DFT results

Ta2V3B6 (Cmmm) by DFT-r2SCAN => contribution of boron p states to the DOS at the Fermi energy 0.0291 per eV per atom of any kind